First-principles data

According to r²SCAN, trigonal Ag2Hf(PO4)2 (P-3) has an occupation n_2p per O atom of 5.0 and an oxygen 2p band centre (filled states only, valence band top at zero) of -3.51 eV.